First-principles data

Q: What does DFT (r2SCAN) give for tetragonal YRu2As2 (space group I4/mmm, No. 139)?
A: The volume of the unit cell (10 atoms) is 174.6 Å³.